According to DFT (r2SCAN), intermetallic MnPd₅ (Cmmm, orthorhombic) has a volume per atom of 15 Å³ per atom.

At the PET-MAD-S 1.6+D3(BJ) (machine-learned potential) level, cesium silver zirconium selenide (Cs₂Ag₂ZrSe₄) (C222, orthorhombic) (C222 ordering, 50% unlike pairs) shows a volume per atom of 30 Å³ per atom.

According to DFT (r2SCAN), RhSbSe₃ (Pnma, orthorhombic) has an energy separation between the two highest valence bands of 0.09 eV.

At the r2SCAN + SOC level, Ca₂YSbO₆ (R3, rhombohedral) shows a valence-band spin splitting Δv of 0.00 meV and a spin splitting ΔCB of 0.00 meV.

At the WC level, intermetallic MnPt₄Ni₅ (P4/m, tetragonal) shows a net spin moment of 0.8 μ_B/atom.

At the r2SCAN+rVV10 level, Cr replacing Hf (site 1 of 2) in calcium hafnium sulfide (CaHf₄S₈) (R-3m, rhombohedral) (1 out of 8) shows a DOS near EF (about ±0.4 eV) of 0.321 states/eV per atom, a spin polarization near EF of 21.43 %, a M_tot per cell of 3.541 Bohr magnetons and a largest local magnetic moment (spin contribution) of 3.336 Bohr magnetons.

According to hybrid DFT (HSE06), N replacing O neighboring Sc replacing Zr in monoclinic ZrO₂ (P2₁/c, monoclinic) (remark: N_O–Sc_Zr(0) is lower with its parts further apart) has an association energy (positive = bound) for neutral defects of 1.76 eV.

According to r2SCAN+rVV10, C₄₀H₂₄N₂Ni₂O₁₀ (P-1, triclinic) has a ⟨q_Bader⟩(N) of -1.31 e, a ⟨q_Bader⟩(H) of 0.09 e, a ⟨q_Bader⟩(Ni) of 1.27 e, a ⟨q_Bader⟩(C) of 0.25 e and a ⟨q_Bader⟩(O) of -1.22 e.

At the DFT (r2SCAN) level, sodium platinum boride (NaPt₃B) (P6/mmm, hexagonal) shows a formation energy from the elements of -0.5 eV/atom.

At the AK13 level, magnesium tin zinc oxide (MgSn₂ZnO₄) (Imm2, orthorhombic) shows an electron effective mass m* of 0.34 mₑ.

According to r2SCAN+U+rVV10, LiMnSBr (Pmn2₁, orthorhombic) has an E(lowest collinear) − E(spin spiral) of 4.8 meV per magnetic atom, a twist rate of the spin spiral of 329 ° per nm, a spin-spiral period of 11 Å and an angle away from parallel or antiparallel alignment for the spiral's nearest rotating spins of 66 deg.

According to DFT-PBEsol, CeScSi (I4/mmm) (-1% biaxial strain in the (001) plane) has a min. optical phonon freq. at Γ (imag. as negative) of 64.90 1/cm.

According to DFT (r2SCAN), intermetallic Co₃Ir₅ (C2/c, monoclinic) has a crystal density of 17.97 g/cm^3, an E_coh per atom of 6.18 eV/atom and a D(EF) of 0.89 per eV per atom.

At the hybrid DFT (HSE06) level, ZrF4 (C2/c) shows a calculated Eg of 7.0 eV.

According to DFT-PBEsol, yttrium gallium thorium sulfide (Y₄GaThS₄) (I4/m, tetragonal) has a volume per atom of 22 Å³ per atom.

According to r2SCAN+rVV10, SiC (111)A [F-43m]/cubic GaN (111)B, lattice match 4 (remark: not checked against measurements) has a ΔEv (film relative to the substrate) of 1.11 eV and a ΔEc (film relative to the substrate) of 0.65 eV. In the lab, the interface of SiC with GaN shows a valence band offset of 1.02 eV (in size, on 6H-SiC, type-II) and a conduction band offset of 0.62 eV (in size, on 6H-SiC, type-II).